Computed values

Compound & Space group & Functional & Net magnetic moment [μB/atom] \\
\hline
WMo2O9 & Amm2 & r2SCAN+D4 & 0.0 \\
TiMoP2 & P-6m2 & r²SCAN & 0.0 \\
RuYH$_3$ & Pm$\bar{3}$m & r²SCAN & 0.0 \\
SnHgCa & P6$_3$mc & r²SCAN & 0.0 \\